r2SCAN run on Ba2SrV3O9 (P-3m1, No. 164) (remark: another spin order may be lower) finished: total magnetic moment per formula unit = 3.0 μB
r2SCAN+rVV10 run on YAl3Ge3 (R-3, No. 148) finished: total magnetic moment per formula unit = 0.00 μB